We ran HSE06 on Ti6AlIn2N3 in C2/m and found that its unit-cell volume (Z = 2) is 330.1 Å³.

We ran r2SCAN on HfWO4 in Cmmm and found that its unit-cell volume (12 atoms) is 143.0 Å³.

When Ta2MoCr in P4/mmm is calculated with r2SCAN, the unit-cell volume (4 atoms) is 63.12 Å³ and the volume per atom is 15.78 Å³.

When monoclinic dicopper tin trisulfide is calculated with r2SCAN, the unit-cell volume (Z = 4) is 479.5 Å³.

When zinc metatitanate in P-1 is calculated with MACE-MPA-0 (machine-learned potential), the unit-cell volume is 148.4 Å³ and the number of atoms in the cell is 10.

We ran PBEsol on BaCa4TeSe4 in C2/m and found that its unit-cell volume is 566.7 Å³ and its number of formula units Z is 2.

We ran HISS on LiSrCuCl3F3 in P1 (remark: not the ground state; doubtful: this method may have relaxed the cell to another structure than the given one) and found that its unit-cell volume (Z = 1) is 164.2 Å³ and its volume per atom is 18.24 Å³.

When BiAl2AsO6 in R3 is calculated with r2SCAN+rVV10, the unit-cell volume (hexagonal axes, Z = 3) is 390.3 Å³.

We ran vdW-DF-cx on Rb2TeCl4Br2 in I4/mmm and found that its unit-cell volume is 574.2 Å³ and its number of formula units Z is 2.

When BaAlAuGa2 in Imm2 is calculated with vdW-DF2, the unit-cell volume (10 atoms) is 259.1 Å³.

When PrPaO4 in C2/m is calculated with r2SCAN, the unit-cell volume is 333.6 Å³ and the number of atoms in the cell is 24.

When GaSiO3 in P1 is calculated with r2SCAN, the unit-cell volume is 297.6 Å³ and the number of formula units Z is 4.